Formula; Space group; System; Functional; Result
rhodium sulphate; R3̄, #148; -; r2SCAN shifted to the HSE06 gap; "refractive index n (λ → ∞) 1.94; electronic dielectric constant 3.77; refractive index at 589 nm 2.01; long-wavelength birefringence 0.018; birefringence at 589 nm 0.023; Abbe number 17"
CaNi₆Cu₆; Immm, #71; -; r²SCAN; DOS at EF 0.63 per eV per atom
Ru₂W₃O₁₂; Cmm2, #35; -; r²SCAN; "maximum magnetic moment on an individual atom 0.90 Bohr magnetons; Js 0.00 T; Fermi-level spin polarization magnitude 0.00 %"
Cs₄SnGeS₆; Cm, #8; -; r2SCAN+rVV10; "Vzz(Sn) -13.8 ×10²¹ V/m²; quadrupole asymmetry parameter for tin 0.98; Vzz(Ge) -9.91 ×10²¹ V/m²; quadrupole asymmetry parameter for germanium 0.77; magnitude of CQ(Ge) 47.0 MHz; frequency of the uppermost Ge NQR line 7.44 MHz"
CsLaZnSe3; Cmcm; -; HSE06; calculated band gap Eg 3.1 eV
C₁₁H₁₁N₃O₃; P2₁, #4; -; r2SCAN+rVV10 shifted to the HSE06 gap; "refractive index n (λ → ∞) 1.91; electronic dielectric constant 3.65; refractive index at 589 nm 2.06; long-wavelength birefringence 0.486; birefringence at 589 nm 0.678; threshold energy for direct absorption of 1 per micrometer 2.56 eV"
Zn₂Si₂As₃P; C2, #5; O dopant on an As site (OAs), 2a site (0, 0.27, 0), most favorable growth conditions for the defect; r2SCAN with HSE06 band edges; E_form (EF at midgap) 2.27 eV
cubic NbIr₃(110) on orthorhombic ZrSi₂(001); -; -; r2SCAN+rVV10; "work of separation (WoS) 4.58 J/m²; d_min (film–substrate) 2.27 Å; work function of the film minus that of the substrate 0.23 eV"